Calculated properties

hexagonal GeSb2Te4 in R-3m by DFT-HSE06 => calculated energy band gap 0.5 eV
intermetallic TiPdCu<sub>2</sub> in Pmmn by DFT-r2SCAN => calculated energy band gap 0.0 eV
C<sub>22</sub>H<sub>28</sub>N<sub>4</sub>O<sub>6</sub> in P-1 by DFT-HSE06 => calculated energy band gap 4.5 eV
thallium silver plutonium bromide TlAgPu<sub>2</sub>Br<sub>8</sub> in P2/m by DFT-HSE06 => calculated energy band gap 2.9 eV
OSb<sub>2</sub>Sr<sub>5</sub>Te in P4/mmm by DFT-HSE06 => calculated energy band gap 1.5 eV
H<sub>6</sub>O<sub>12</sub>P<sub>3</sub>Sc in R3c by DFT-HSE06 => calculated energy band gap 7.3 eV
intermetallic Mg<sub>6</sub>AuZn in I4/mmm by DFT-HSE06 => calculated energy band gap 0.0 eV
I<sub>6</sub>SbY in C2 by r²SCAN+rVV10 => calculated energy band gap 2.6 eV
intermetallic Y<sub>2</sub>In<sub>3</sub>Ga<sub>2</sub> in Cmmm by DFT-r2SCAN => calculated energy band gap 0.0 eV
cesium lanthanum chloride Cs<sub>3</sub>LaCl<sub>6</sub> in C2/c by DFT-HSE06 => calculated energy band gap 6.3 eV
C<sub>5</sub>H<sub>5</sub>FIN in P2<sub>1</sub>/m by DD-RSH-CAM => calculated energy band gap 4.7 eV
intermetallic Ca<sub>2</sub>AgCu<sub>2</sub> in C2/c, (010) surface, 11.1 Å thick layer by DFT-HSE06 => calculated energy band gap 0.0 eV
BP in P63/mmc by WC => calculated energy band gap 0.0 eV; vs experiment: BP (zinc blende, F-43m): band gap 2.0 eV
C12H12N2S2 in P-1, at 3 GPa by HISS+SOC => calculated energy band gap 3.5 eV
CO<sub>2</sub> in R-3c, under 1 GPa pressure by RS-DDH => calculated energy band gap 11.5 eV
Ga6N2P3As in P3m1, +1% biaxial strain in the (0001) plane by DFT-HSE06 => calculated energy band gap 0.0 eV
sodium lithium lutetium oxide Na<sub>3</sub>Li<sub>3</sub>Lu<sub>4</sub>O<sub>9</sub> in Cm by DFT-HSE06 => calculated energy band gap 4.7 eV
rubidium zirconium fluoride Rb<sub>3</sub>ZrF<sub>7</sub> in Cm by DFT-HSE06 => calculated energy band gap 8.1 eV
rubidium copper gold hydride Rb<sub>2</sub>CuAuH<sub>6</sub> in I4/mmm by DFT-HSE06 => calculated energy band gap 2.5 eV
Cs2SbO3F in I4mm by HISS => calculated energy band gap 3.2 eV
GeLaPd<sub>2</sub>Sb in P4/nmm, (110) surface, 4.5 Å thick layer by HSE12 => calculated energy band gap 0.0 eV
nickel indium tin antimonide Ni<sub>4</sub>In<sub>3</sub>Sn<sub>3</sub>Sb<sub>2</sub> in R3m by HSE03 => calculated energy band gap 0.0 eV
MnSn2Te4 in C2/m by DFT-HSE06 => calculated energy band gap 0.0 eV
CePO4 in P21/c by HSEsol => calculated energy band gap 4.5 eV
silver copper cobalt oxide AgCu<sub>3</sub>Co<sub>4</sub>O<sub>12</sub> in Im-3 by r²SCAN+U => calculated energy band gap 0.0 eV
hexagonal Na<sub>3</sub>Sb in P6<sub>3</sub>/mmc, using the r2SCAN-rVV10 relaxed structure by DD-RSH-CAM with spin-orbit coupling => calculated energy band gap 1.2 eV; vs experiment: band gap 1.1 eV (hexagonal, Na3As type, n-type)
InAl3N2P2 in Cm, on the lattice of InAl3N2As2 by HSEsol (remark: doubtful) => calculated energy band gap 0.3 eV
thiospinel Cr<sub>2</sub>MnS<sub>4</sub> by HSE06+D3 (remark: D3 may have made this false) => calculated energy band gap 1.9 eV
BaYPdNiO5 in P4mm by DFT-PBEsol => calculated energy band gap 0.0 eV
intermetallic SrCa<sub>2</sub>Mg<sub>9</sub> in R-3m by DFT-r2SCAN => calculated energy band gap 0.0 eV
CuHgO<sub>6</sub>Se<sub>2</sub> in P2<sub>1</sub>/c by r²SCAN+rVV10, corrected for spin-orbit coupling => calculated energy band gap 1.7 eV
TaCo5 in Cmmm by DFT-HSE06 => calculated energy band gap 0.0 eV